DFT results

Calculations on Sr6Pt2Ag [P-31m] with r²SCAN yield a Vzz at the Sr nucleus of 4.82 ×10²¹ V/m², an asymmetry parameter η of the Sr EFG tensor of 0.77, an unsigned quadrupole coupling constant (QCC) of Sr of 35.6 MHz, a position of the highest-frequency peak in the strontium NQR spectrum of 5.63 MHz and an asymmetry parameter η of the Ag EFG tensor of 0.00.

With r²SCAN, we obtain for MnCo2Ni5 [Fmm2] an elastic stiffness C11 of 370 GPa, an elastic stiffness C12 of 98.8 GPa, an elastic stiffness C13 of 140 GPa, an elastic stiffness C22 of 367 GPa, an elastic stiffness C23 of 120 GPa and an elastic stiffness C33 of 343 GPa.

With r²SCAN, we obtain for La3YV4O16 [C222] a highest thickness-shear piezoelectric coupling K² of 0.0 %, a highest transverse thin-film piezoelectric coefficient e31,f of 0.06 C/m2 and a highest figure of merit for piezoelectric energy harvesting of 0.04 GPa.

With r²SCAN, we obtain for Y3CrAl3Sn2 [P-62m] an Y 4d electron count per atom (filled states) of 2.2, an occupied Y 4d band centre relative to EF of -2.21 eV, a Cr 3d electron count per atom (filled states) of 5.0, an occupied Cr 3d band centre relative to EF of -1.99 eV, an Al 3p electron count per atom (filled states) of 2.3 and an occupied Al 3p band centre relative to EF of -3.03 eV.